Computed values

Formula, Space group, Theory, Ir local moment [μB]
Lu6IrBr10, No. 2, r²SCAN+rVV10, -0.04